LaNiPt2 (space group R-3m) by r²SCAN with spin–orbit coupling → net spin magnetization 0.07 T
Mo3Mn3N (space group Fd-3m) by r²SCAN with spin–orbit coupling → net spin magnetization 0.32 T